DFT results

compound  space group  theory  remark  result
SrMnPtO6  P312  r²SCAN  -  C11 221 GPa; C12 116 GPa; C13 63.2 GPa; C33 112 GPa; C44 40.5 GPa; C15 -16.4 GPa
Rh2TiS4  C2/m  r²SCAN  -  C44 51.3 GPa; C55 46.7 GPa; C66 76.9 GPa; C15 -18.8 GPa; C25 -9.5 GPa; C35 -8.8 GPa
In4Sn  C2/m  r²SCAN  elastically unstable  C44 2.4 GPa; C55 4.4 GPa; C66 4.8 GPa; C15 0.9 GPa; C25 2.2 GPa; C35 -3.4 GPa
La2Ni3Ru  R-3m  r²SCAN  -  C11 157 GPa; C12 109 GPa; C13 99.1 GPa; C33 167 GPa; C44 29.4 GPa; C14 9.5 GPa
Ni3Cu3Ga2  Pmmm  r²SCAN  -  C44 102 GPa; C55 108 GPa; C66 103 GPa
LaB3O6  P21/c  r²SCAN  -  C46 -1.2 GPa
CuSb2S4  Fd-3m  r²SCAN  -  C11 100 GPa; C12 57.9 GPa; C44 30.3 GPa
Fe2GeO5  P-1  r2SCAN+U  -  C24 -4.7 GPa; C25 -5.0 GPa; C26 -5.1 GPa; C34 7.9 GPa; C35 -15.2 GPa; C36 -2.2 GPa